Simulation summary

[rev-vdW-DF2] TeP₂O₆Cl₂ (P3̄): unit cell volume (11 atoms) = 215.0 Å³
[r²SCAN+rVV10] Sn2GeAs4 (I-4): conventional cell volume (Z = 2) = 363.0 Å³
[r²SCAN] rhombohedral La2MnNiO6 (R-3): volume of the conventional unit cell (hexagonal axes, 30 atoms) = 346.4 Å³
[r²SCAN] Pt₁₉OsNi₁₆Co₄ (I4): unit cell volume (Z = 2) = 1053 Å³
[r²SCAN] In3AlN2As2 (Pmm2): unit cell volume = 157.8 Å³, number of atoms in the cell = 8, volume per atom = 19.72 Å³
[PET-OMat-S (machine-learned potential)] C (Fd-3m): volume of the conventional unit cell (8 atoms) = 45.64 Å³, volume per atom = 5.706 Å³
[r²SCAN] Ir₃AgO₉ (P2₁/m): unit-cell volume = 299.5 Å³, number of formula units Z = 2
[PET-OMat-S (machine-learned potential)] Fe4NiInGa (Cm): cell volume V (14 atoms) = 183.6 Å³
[GGA-PBEsol] GaCdMg (I4̄m2): unit cell volume (Z = 2) = 136.5 Å³
[r²SCAN+rVV10] SnCuAgTe₃ (P2₁/m): unit cell volume (Z = 2) = 312.5 Å³
[MACE-MPA-0 (machine-learned potential)] Fe4Co2PtNi (C2/m): unit-cell volume = 195.9 Å³, number of formula units Z = 2, volume per atom = 12.25 Å³
[r²SCAN] K4AcPu3O12 (I4/mmm): conventional cell volume = 665.6 Å³, number of formula units Z = 2, volume per atom = 16.64 Å³